Calculated properties

| formula | symmetry | theory | Fermi-level DOS including spin-orbit effects [per eV per atom] | cohesive energy per atom with spin-orbit coupling (SOC) [eV/atom] |
|---|---|---|---|---|
| FeRh₅Pt₂ | I4/mmm, no. 139 | r²SCAN | 1.01 | 5.23 |
| Mg₃NbPt₁₂ | P4/mmm, no. 123 | r²SCAN | 0.72 | 5.23 |